First-principles data

At the DFT (PBEsol) level, RbGaBr₆ in P1, #1 shows a unit cell volume (Z = 1) of 304.4 Å³.
According to rVV10, Bi₃SbTe₆ in Pm, #6 has a unit-cell volume (Z = 1) of 356.9 Å³.
At the MS2 level, TaAl in Immm, #71 shows a unit-cell volume of 136.5 Å³ and a number of formula units Z of 4.
According to r2SCAN meta-GGA, NdGd3Ge4O14 in R-3m has a volume of the conventional unit cell (hexagonal axes, 66 atoms) of 759.7 Å³.
At the DFT (PBEsol) level, Sr₂MgSe₃ in P3̄m1, #164 shows a unit cell volume of 158.1 Å³, a number of atoms in the cell of 6 and a volume per atom of 26.35 Å³.
According to r2SCAN meta-GGA, SnO₂ in Fd3̄m, #227 has a volume of the conventional unit cell of 690.9 Å³, a number of formula units Z of 8 and a volume per atom of 28.79 Å³.
At the GFN1-xTB (tight binding) level, ε-TiO shows a volume of the conventional unit cell of 60.58 Å³ and a number of atoms in the cell of 6.
At the DFT (PBEsol) level, BaSc₂FeO₆ in R3̄, #148 shows a unit cell volume (hexagonal axes, 30 atoms) of 390.1 Å³.
According to DFT (PBEsol), Mg2Cd2S3Se in Amm2 has a volume of the unit cell of 391.2 Å³, a number of atoms in the cell of 16 and a volume per atom of 24.45 Å³.
According to DFT (PBE), ThSbTe in Immm, #71 has a volume of the conventional unit cell of 388.7 Å³ and a number of formula units Z of 4.
At the DFT (PBEsol) level, TiCo₂Pt in P4/mmm, #123 (remark: doubtful: the cells may be in different spin or electronic states, so their differences needn't come from the stated change) shows a unit cell volume (Z = 1) of 49.58 Å³.
According to r2SCAN meta-GGA, Sc4Nb4BiAs3 in Amm2 has a unit cell volume of 466.1 Å³, a number of formula units Z of 2 and a volume per atom of 19.42 Å³.